Calculations on monoclinic Pd2Ni2TiHf2As4 in Pm with r2SCAN meta-GGA yield a N(E_F) with SOC of 0.11 per eV per atom.
With r2SCAN shifted to the HSE06 gap, we obtain for Ca5In2P6 in Pbam a static index of refraction (electronic only) of 2.97, a clamped-ion dielectric permittivity ε(∞) of 8.80, a real part of the complex refractive index at 589 nm of 3.57, a Δn(λ → ∞) of 0.223, a birefringence (λ = 589 nm) of 0.660 and a direct absorption onset at α = 1 μm⁻¹ of 1.83 eV.
With HSE06 hybrid DFT, we obtain for NbWMo4 in Cmmm a K_0 of 279 GPa.
Calculations on rock-salt RbI in Fm-3m (on the r2SCAN+rVV10 structure) with r2SCAN+rVV10 with independent particles and G0W0's gap, where absorption reaches 1 per μm yield a theoretical optical gap of 6.52 eV. Measurements on RbI (Fm-3m) find a band gap of 6.3 eV (NaCl structure).
With r2SCAN with HSE06 band edges, we obtain for interstitial O (O(i)) in monoclinic Rb2Bi2Se3O9F2 in Cm (in the growth that favours it most) (remark: further charges may be stable) a formation energy E_f of the defect with charge +1 for a Fermi level at the top of the valence band of 1.68 eV, a formation energy E_f of the defect with charge 0 for a Fermi level at the top of the valence band of 2.52 eV and a formation energy E_f of the defect with charge -2 for a Fermi level at the top of the valence band of 5.52 eV.
With r2SCAN meta-GGA, we obtain for monoclinic Hf2S3 in C2/m a N(E_F) with SOC of 0.41 per eV per atom and a spin-orbit-corrected cohesive energy E_coh of 5.92 eV/atom.
Calculations on Pt8GaSi2 in C2/m with r2SCAN meta-GGA yield a plasma energy of 6.38 eV, an rms Fermi velocity ⟨v_F²⟩^(1/2) of 8.15 ×10⁵ m/s, a ρ_0 × λ of 10.4 ×10⁻¹⁶ Ω m², a lowest Drude plasma frequency of 6.19 eV, a maximum plasma energy ħω_p of 6.58 eV and a ρλ product along the best axis of 10.0 ×10⁻¹⁶ Ω m².
With r2SCAN meta-GGA, we obtain for orthorhombic Ga4PdBa in Pmma a mean net atomic charge of Ba from Bader analysis of 1.21 e, a mean net atomic charge of Pd from Bader analysis of -0.97 e and a mean net atomic charge of Ga from Bader analysis of -0.06 e.
With r2SCAN meta-GGA, we obtain for cubic Ni3CuCo16Ti4 in P-43m (remark: doubtful) a heat of formation of -0.1 eV/atom.
With r2SCAN+SOC, we obtain for tetragonal HgAg2GeTe4 in I-4 (remark: The undoped crystal's own electrons and holes change the coefficient by 10 μV/K or more up to 10¹⁹ per cm³ at 300 K, up to 10¹⁹ at 600 K and up to 10²⁰ at 900 K, and the second set's often at heavier doping and lower temperature too. Those values, of which some even have their sign reversed, hang on the gap, and on giving electrons and holes the same relaxation time. r2SCAN usually makes a gap too narrow. HSE06 gives these bands a gap of 0.33 eV) an undoped Seebeck coefficient at 300 K in the density-of-states scattering model of -42 μV K⁻¹, an undoped Seebeck coefficient at 600 K in the density-of-states scattering model of -29 μV K⁻¹ and an undoped Seebeck coefficient at 900 K in the density-of-states scattering model of -25 μV K⁻¹.
With r2SCAN+rVV10, we obtain for monoclinic CdTlK2Br6 in P2_1/c a number of electrons in occupied 3p states per K atom of 6.0, a DOS-weighted average of E − E_F over occupied K 3p states of -13.03 eV, a number of electrons in occupied 6s states per Tl atom of 1.6, a DOS-weighted average of E − E_F over occupied Tl 6s states of -4.85 eV, a number of electrons in occupied 6p states per Tl atom of 1.2 and a number of electrons in occupied 4d states per Cd atom of 10.
Calculations on hexagonal PdSrTe in P6_3/mmc with r2SCAN+rVV10 yield a heat of formation of -1.3 eV/atom.
With PBE0, we obtain for a Hf–Si defect pair (Hf(Ga)–Si(Ga)) in β-Ga2O3 an E_b ((Hf(Ga)–Si(Ga))²⁺ formed from Hf(Ga)⁺ + Si(Ga)⁺, energy released on pairing) of -0.22 eV.
With r2SCAN+rVV10, we obtain for K2Sb2TeS3 in P1 an electron m* at 7° relative to the a axis of 0.12 m₀, a m_e* at 16° from [01−1] of 1.2 m₀ and an electron mass 23° off the ab-plane normal of 5.5 m₀.
Calculations on mawsonite SnFe2Cu6S8(100) (Cu2S2 termination above CuFe2S2 and, on the other side, CuSnS2 termination above Cu2S2) with r2SCAN meta-GGA yield an average surface energy of the two slab faces of 0.57 J/m² and an average of the principal surface stresses (mean of both faces, tension positive) of 0.4 N/m.
Calculations on a vacancy on the Sb sublattice (V(Sb)) in monoclinic LaSb3Te6 in P2_1/m (site 2e at 0.61 0.25 0.14, in the growth that favours it most) with r2SCAN+rVV10 with HSE06 band edges (remark: further charges may be stable) yield a formation energy with the Fermi level at midgap of 0.58 eV.
With r2SCAN+rVV10, we obtain for rhombohedral Bi6GaIn8 in R-3 a partial DOS of In 5s states at E_F per eV and In atom of 0.16, a partial DOS of In 5p states at E_F per eV and In atom of 0.19, a partial DOS of Ga 4s states at E_F per eV and Ga atom of 0.069, a partial DOS of Ga 4p states at E_F per eV and Ga atom of 0.31, a partial DOS of Bi 6s states at E_F per eV and Bi atom of 0.049 and a partial DOS of Bi 6p states at E_F per eV and Bi atom of 0.22.
With r2SCAN meta-GGA, we obtain for tetragonal IrNi3La2Ge4 in P-4m2 a net magnetization of 0.038 T and a degree of spin polarisation at the Fermi energy of 12 %.
With r2SCAN+rVV10 with HSE06 band edges, we obtain for O on Bi's site in CaMg2Bi2 in P-3m1 (in the growth that favours it most) a formation energy with the Fermi level at midgap of 2.64 eV.
With r2SCAN meta-GGA, we obtain for monoclinic BaPoO3 in P2_1/m an electron mass parallel to the b-axis of 0.74 m₀, an electron m* at 4° relative to the a axis of 0.89 m₀ and an electron mass 4° off the ab-plane normal of 10 m₀.
Calculations on glassy As0.05Sb0.6Se0.35 with r2SCAN+rVV10 (remark: a learned potential made the glass; this method failed its lab check; its conductivities tend to be low) yield an Allen–Feldman thermal conductivity κ_AF at 300 K of 0.179 W/m·K and a thermal diffusivity at 300 K of 0.135 mm²/s.
Calculations on a N atom occupying a Te lattice site (N(Te)) in rhombohedral InSiTe in R-3m with r2SCAN+rVV10 with HSE06 band edges yield an acceptor ionization energy (0/−) of 0.03 eV and a (0/−) charge transition level below the CBM of 0.87 eV.
Calculations on hexagonal WMg3N4 in P6_3mc with HSE06 hybrid DFT yield a net spin moment of 0.0 μB per atom.
Calculations on orthorhombic Ni5Ru in Amm2 (+3.6% biaxial strain in the (010) plane) with DFT (PBEsol) yield a net spin moment of 0.6 μB per atom.
With r2SCAN meta-GGA, we obtain for the O 1s level in monoclinic Mo2Y5O12 in C2/m (reference: IrO2, in space group 136) an initial-state BE shift of -1.38 eV.
Calculations on a Cl atom occupying a S lattice site (Cl(S)) in monoclinic Sc4SbS2 in P2_1/m (1 in 8) with DFT (PBEsol) yield an average DOS within approximately ±0.4 eV of the Fermi level of 0.591 states/eV per atom.
With r2SCAN+rVV10 with HSE06 band edges, we obtain for R-3 ScCl3(0001)/Fm-3m CaF2(111) a valence band offset E_v(film) − E_v(substrate) of 0.55 eV and a conduction band offset E_c(film) − E_c(substrate) of -3.79 eV.
With r2SCAN+rVV10 shifted to the HSE06 gap, we obtain for monoclinic CdTlPS4 in P2_1/m a theoretical absorption threshold measured from the band-gap energy of 0.68 eV, a direct absorption onset at α = 10 μm⁻¹ of 3.36 eV, a 589 nm absorption coefficient due to k-conserving transitions of 0.00 per μm and an ideal solar cell efficiency for a 0.5 μm thick absorber with direct absorption only of 6.1 %.
Calculations on RuOs2Te6 in Pbca with r2SCAN+rVV10 yield a net spin moment of 0.0 μB per atom.
With r2SCAN0, we obtain for tetragonal NaSbW2O8 in I-4 an average volume per atom of 13 Å³ per atom.
Calculations on rhombohedral Ti5In2N3 in R-3m with r2SCAN meta-GGA yield a resistivity ρ at 300 K of 59 μΩ cm.
Calculations on tetragonal Ga2Ag6Sr in P4/mmm with r2SCAN meta-GGA yield a plasma energy of 5.56 eV, an rms Fermi velocity ⟨v_F²⟩^(1/2) of 7.90 ×10⁵ m/s, a ρ_0 × λ of 13.2 ×10⁻¹⁶ Ω m², a lowest Drude plasma frequency of 4.89 eV, a maximum plasma energy ħω_p of 5.86 eV and a ρλ product along the best axis of 11.6 ×10⁻¹⁶ Ω m².